Calculated properties

pyrite-type zinc diselenide (Pa-3) by G0W0 with spin-orbit coupling → calculated band gap E_g 1.7 eV
NaInAs2O7 (C2) by optB88-vdW → calculated band gap E_g 2.7 eV
Ca2InIrO6 (P2_1/c) by HSE06 hybrid DFT → calculated band gap E_g 1.4 eV
CaEu2(BO3)2 (C2/m) by r2SCAN meta-GGA → calculated band gap E_g 0.2 eV